DFT results

CuAlSiSe$_4$ (space group I$\bar{4}$)
functional: GGA-PBEsol
elastic stiffness coefficient c$_{33}$: 68.38 GPa
elastic stiffness coefficient c$_{44}$: 38.58 GPa
Poisson's ratio (Voigt–Reuss–Hill average): 0.261
longitudinal wave speed c$_L$ in a polycrystal: 4.133 km/s
transverse acoustic velocity v$_T$ in polycrystalline form: 2.352 km/s
Debye temperature Θ$_D$ from the average sound velocity: 275.4 K